DFT results

When BeMoO4 (F-43m) is calculated with PBEsol, the effective mass of electrons is 4.02 m_0.